We ran r²SCAN+U+rVV10 on Rb2LiMnBr5 in Cmc21 and found that its enthalpy of formation is -1.69 eV atom⁻¹.
When ScPd6In8 in R-3, #148 is calculated with r2SCAN, the average Bader charge of Sc is 1.64 e, the average Bader charge of Pd is -0.85 e and the average Bader charge of In is 0.43 e.
We ran PBEsol on Ta2W2Nb in C2/m, #12 and found that its elastic Debye temperature θD is 263.8 K.
We ran r²SCAN with HSE06 band edges on a fluorine-site vacancy (VF) in cuspidine (Ca4Si2O7F2) (Wyck. 4e, frac. coords [0.43, 0.51, 0.6]) (remark: further charges may be stable) and found that its (+1/0) CTL above the VBM is 4.63 eV, its (+1/0) CTL below the CBM is 1.82 eV, its (0/-1) CTL above the VBM is 5.90 eV and its (0/-1) CTL below the CBM is 0.55 eV.